ZrMoC2 (P63/mmc) by r2SCAN → magnetic moment 0.00 μB per atom
tetragonal Si4TaZr5 (P4/m) by r2SCAN → elongation of the equilibrium shape 1.04, flatness of the equilibrium shape 1, mean surface energy of the equilibrium shape 2.124 J/m², formation energy of a 5 nm particle -0.597 eV per atom, sphericity of the equilibrium shape 0.96